DFT-HSE06 run on CaY2AlO (P4/mmm) finished: volume of the conventional unit cell = 106.3 Å³, number of formula units Z = 1